AgPdNi₃ (C2/c) was studied in PET-OMat-S (machine-learned potential), where its unit cell volume (20 atoms) equals 262.5 Å³ and its volume per atom equals 13.13 Å³.
Within PET-OMat-S (machine-learned potential), MoWTaP₃ (Amm2) is found to have a unit-cell volume of 180.2 Å³, a number of formula units Z of 2 and a volume per atom of 15.02 Å³.